DFT results

HSE06 run on MgHg3S4 (P-43m), interstitial H finished: charge-state transition level (1+/0) referenced to the VBM = 1.37 eV, charge-state transition level (1+/0) under the CBM = 0.00 eV
HSE06 run on Sr2MgMoO6 (I4/m), Sr on Mg's site finished: charge-state transition level (4+/0) referenced to the VBM = 0.98 eV, charge-state transition level (4+/0) under the CBM = 2.56 eV
PBE0 run on monoclinic Ga2O3, chlorine–iron defect pair (Cl(O)–Fe(Ga)) finished: charge-state transition level (1+/0) referenced to the VBM = 3.42 eV
r2SCAN+rVV10 with HSE06 band edges run on O12S3Sn2 (P-1, no. 2), chlorine incorporated on the oxygen sublattice, 2i position, fractional coordinates 0.32, 0.39, 0.86 finished: charge-state transition level (1+/1-) referenced to the VBM = 2.37 eV, charge-state transition level (1+/1-) under the CBM = 2.25 eV